First-principles data

compound; symmetry; theory; shear modulus of elasticity [GPa]; modulus of elasticity in tension [GPa]; transverse contraction ratio; density ρ [g/cm3]; bulk modulus (K) [GPa]; universal anisotropy
V3Sn; Cmcm; r2SCAN; 62.3; 159; 0.27; 7.28; 113; 0.85